{"compound": "LaPdAs", "space_group": "P63/mmc", "system": "electrons", "method": "HSE06 + SOC", "Seebeck coefficient at 300 K (doping 1e+19 per cm³) [μV/K]": -10, "Seebeck coefficient at 300 K (doping 1e+20 per cm³) [μV/K]": -17, "Seebeck coefficient at 300 K (doping 1e+21 per cm³) [μV/K]": -37}